First-principles data

Crystal  Method  Result
CdS(110) (F-43m) on CdSe(110) (F-43m)  HSE06  VBM of CdS relative to CdSe -0.60 eV
Fm-3m LiBr(100) on I-4 Cu2ZnSnS4(001), fit 2  r2SCAN+rVV10 with HSE06 band edges  VBM of LiBr relative to Cu2ZnSnS4 -2.39 eV; CBM of LiBr relative to Cu2ZnSnS4 2.41 eV
C2/m As2Te3(001) on Pmn21 Cu2CdGeS4(010)  r2SCAN+rVV10 with HSE06 band edges  VBM of As2Te3 relative to Cu2CdGeS4 0.81 eV; CBM of As2Te3 relative to Cu2CdGeS4 -0.23 eV
InGaO3(11-20) (P6_3/mmc) on Zn2SnO4(001) (Imma) [spinel (100)]  r2SCAN+rVV10 with HSE06 band edges  VBM of InGaO3 relative to Zn2SnO4 -0.830 eV; CBM of InGaO3 relative to Zn2SnO4 -0.348 eV
HfO2(111) (Fm-3m) on RuAs2(010) (Pnnm)  r2SCAN+rVV10 with HSE06 band edges  VBM of HfO2 relative to RuAs2 -2.00 eV; CBM of HfO2 relative to RuAs2 2.44 eV
BP(111)B (F-43m) on Li2O(111) (Fm-3m)  r2SCAN+rVV10 with HSE06 band edges  VBM of BP relative to Li2O 3.52 eV; CBM of BP relative to Li2O -1.20 eV
ZnSe(110) (F-43m) on InP(110) (F-43m)  r2SCAN+rVV10 with dielectric-dependent hybrid r2SCAN band edges  VBM of ZnSe relative to InP -0.62 eV
WO3(001) (P4/nmm) on GeAsSe(001) (Pnna)  r2SCAN+rVV10 with HSE06 band edges  VBM of WO3 relative to GeAsSe -2.11 eV; CBM of WO3 relative to GeAsSe -2.72 eV
Fm-3m PbSe(111) on Pbca ZnSb(001)  r2SCAN+rVV10 with HSE06 band edges  VBM of PbSe relative to ZnSb 0.38 eV
R-3 CaMgC2O6(10-11) on P3221 SiO2(10-10)  r2SCAN+rVV10 with HSE06 band edges  VBM of CaMgC2O6 relative to SiO2 2.12 eV; CBM of CaMgC2O6 relative to SiO2 1.45 eV
CaO(100) (Fm-3m) on MgCN2(01-12) (R-3m)  r2SCAN+rVV10 with HSE06 band edges  VBM of CaO relative to MgCN2 0.173 eV; CBM of CaO relative to MgCN2 0.459 eV
GeSb2Te4(0001) (R-3m) on BaSiO3(001) (P2_12_12_1)  r2SCAN+rVV10 with HSE06 band edges  VBM of GeSb2Te4 relative to BaSiO3 2.22 eV